Calculated properties

D023-Ga3Zr
functional: r2SCAN with the coupling to phonons
electronic specific heat coefficient γ calculated with r2SCAN: 2.53 mJ/(mol K²)
experimental value: Ga3Zr (tetragonal, I4/mmm): Sommerfeld coefficient = 2.5 mJ/(mol K²)

AlB2-type magnesium diboride (MgB2)
functional: DFT (PBEsol)
average linear thermal expansion coefficient at 300 K: 8.085 ppm/°C
Grüneisen constant γ at 300 K: 1.258
isobaric heat capacity at 300 K: 49.20 J/(mol K)
absolute entropy at 298.15 K: 33.87 J/(mol K)
experimental value: linear thermal expansion coefficient = 8.3 10⁻⁶/K (298 K, approximate value), heat capacity = 11.43 cal/(mol K) (293 K), standard entropy = 8.6 cal/(mol K) (298 K)

spinel calcium ferrite (CaFe2O4)
functional: a learned potential, harmonic, at constant volume, on a structure that the potential relaxed and DFT didn't
harmonic heat capacity at 298 K by a learned potential: 137.2 J/(mol K)
experimental value: CaFe2O4 (Pnma): heat capacity = 153.6 J/(mol K) (298 K)

TeCl2F2 (P-421m), element: Cl
functional: r2SCAN+D4, harmonic
ratio of upper to lower edge energy of the lowest-energy phonon gap with the r2SCAN meta-GGA (taken as 1 if gapless): 1.05
ZPVE (r²SCAN): 36.0 meV atom⁻¹
r²SCAN-calculated S_vib at 298 K: 182.5 J/(mol K)
CV(298 K) from r2SCAN harmonic phonons: 113.0 J/(mol K)
average vibrational frequency of Cl (r2SCAN): 174 1/cm
RMS displacement of Cl along one axis at 298 K (r2SCAN): 0.228 Å

AlB2-type holmium diboride (HoB2)
functional: PBEsol, harmonic, at constant volume
PBEsol harmonic phonon heat capacity CV at 298 K: 53.7 J/(mol K)

Ti3ZrN4 (Pm-3m)
functional: PET-OMAD-S (machine-learned potential)
average linear thermal expansion coefficient at 300 K: 7.337 ppm/°C
Grüneisen constant γ at 300 K: 1.768
isobaric heat capacity at 300 K: 152.96 J/(mol K)
absolute entropy at 298.15 K: 134.32 J/(mol K)

Ra2CaCl6 (P-62m)
functional: r2SCAN+rVV10, harmonic
ratio of upper to lower edge energy of the lowest-energy phonon gap with the r2SCAN meta-GGA (taken as 1 if gapless): 1
ZPVE (r²SCAN): 23.9 meV atom⁻¹
r²SCAN-calculated S_vib at 298 K: 361.8 J/(mol K)
CV(298 K) from r2SCAN harmonic phonons: 216.0 J/(mol K)

In4P3As (R3m)
functional: DFT (PBEsol)
lowest optical phonon frequency at Γ (imaginary shown as negative): 39.90 1/cm
average linear thermal expansion coefficient at 300 K: 4.722 ppm/°C
Grüneisen constant γ at 300 K: 0.617
isobaric heat capacity at 300 K: 183.92 J/(mol K)
absolute entropy at 298.15 K: 270.40 J/(mol K)

PdH (palladium hydride) (Fm-3m), temperature: 300
functional: self-consistent phonons (a learned potential corrected by PBEsol, on DFT's structure as the potential relaxed it when warm)
phonon entropy Sph (300 K, SCPH, PBEsol-corrected machine-learning force field): 44.2 J/(mol K)

Cu2Ir5SiB2 (P4/mbm)
functional: a learned potential, quasi-harmonic to first order, at constant pressure, on a structure that the potential relaxed and DFT didn't
constant-pressure heat capacity at 300 K from a machine-learning potential: 222 J/(mol K)

HoPd2Ge2 (I4/mmm)
functional: PBEsol, quasi-harmonic to first order, at constant pressure, with the electrons' part, if any
isobaric heat capacity Cp at 300 K (PBEsol): 124.0 J/(mol K)

EuTe2 (europium ditelluride) (P4/nmm)
functional: r2SCAN+rVV10, quasi-harmonic to first order, at constant pressure, with the electrons' part, if any
Cp(300 K) from r2SCAN: 78.9 J/(mol K)